compound	space group	system	theory	remark	result
AgGeSbO5	C2/c	silicon incorporated on the antimony sublattice	DFT-HSE06	further charges may be stable	(0/-) charge transition level above the VBM 0.62 eV; (0/-) charge transition level below the CBM 1.48 eV
Zr5W4	I4/mmm	-	PET-OMAD-S (machine-learned potential)	-	elastic modulus C44 32.39 GPa; Hill-averaged Poisson ratio 0.364; polycrystalline longitudinal sound velocity 3.917 km/s; polycrystalline transverse sound velocity 1.810 km/s; Debye temperature from elastic constants 228.3 K
Al2InN3	Cmc2_1	n-type carriers	PBEsol on HSE06 bands	-	a-axis drift mobility (300 K) 530 cm²/(V s); drift mobility along the b axis at 300 K 550 cm²/(V s); carrier drift mobility in the c direction at 300 K 360 cm²/(V s)
MnRb3Cs3Cl8	R-3m	-	r²SCAN+U+rVV10	-	energy separation to the next valence band of the same spin 0.00 eV; energy separation between the spin-up and spin-down valence-band maxima 0.85 eV
Co in place of W at the interface of WSi2(110) on Si(001)	-	1.12×10¹⁴ per cm²	DFT-HSE06	another sort of site lies lower; an idealized interface; the same calculation in r2SCAN failed its lab check	Schottky barrier height for electrons, φ_Bn 0.81 eV; Schottky barrier height to p-type material, φ_Bp 0.34 eV
AuCuMgSc	F-43m	-	DFT-r2SCAN	-	shear elastic modulus 40.1 GPa; E-modulus 106 GPa; lateral contraction ratio ν 0.32; density ρ 7.95 g/cm^3; bulk modulus under hydrostatic loading 97.9 GPa; universal anisotropy index A^U 1.1
Sn2GaNb5	I4/mcm	-	DFT-r2SCAN	-	L* 78; a* 0.00; CIE b* 3; C* 3
AuNb	Cmme	(001) slab, terminated by Au over Nb	DFT-r2SCAN	-	work function Φ 4.28 eV
In8Mg4Sr	I4/mmm	-	DFT-r2SCAN	-	reflectance at a wavelength of 450 nm 79 %; reflectance at a wavelength of 550 nm 76 %; reflectance at a wavelength of 633 nm 75 %; reflectance at a wavelength of 650 nm 75 %
Sr2Sb2O2Te3	C2/m	-	HSE06 + SOC	-	intrinsic electrical conductivity in the most conductive direction divided by the relaxation time at 600 K 0.084 ×10¹⁸ per Ω m s; intrinsic electrical conductivity in the most conductive direction divided by the relaxation time at 900 K 0.87 ×10¹⁸ per Ω m s; undoped conductivity-to-relaxation-time ratio in the second most conductive principal direction at 900 K 0.55 ×10¹⁸ per Ω m s
amorphous La2O3	-	Ge on La's site, mean over sites	DFT-HSE06	this method failed its lab check; a learned potential made the glass	effective correlation energy U_eff at q = 0 -1.98 eV
AlCu	Pmmn	-	DFT-r2SCAN	-	(ρλ)_max (worst transport axis) 19.5 ×10⁻¹⁶ Ω m²